DFT results

At the GGA-PBE level, cubic calcium ruthenium trioxide (Pm-3m, No. 221) (remark: another spin order may be lower) shows a net magnetic moment of 2.01 μB per formula unit.
At the r2SCAN+rVV10 level, rhombohedral CaNiCo2O6 (R-3, No. 148) shows a net magnetic moment of 0.00 μB per formula unit.
At the r²SCAN level, rhombohedral V6ReFe3 (R-3m, No. 166) shows a net magnetic moment of 0.00 μB per formula unit.
At the r²SCAN level, orthorhombic K2NiFeF7 (Imma, No. 74) (remark: another spin order may be lower) shows a net magnetic moment of 3.00 μB per formula unit.